Computed values

| compound | space group | theory | Seebeck coefficient at zero doping and 600 K with 1/τ(E) ∝ DOS(E) [μV/K] | Seebeck coefficient at zero doping and 900 K with 1/τ(E) ∝ DOS(E) [μV/K] |
|---|---|---|---|---|
| Ta3AlC2 | P63/mmc | HSE06 + spin-orbit coupling | -2 | -2 |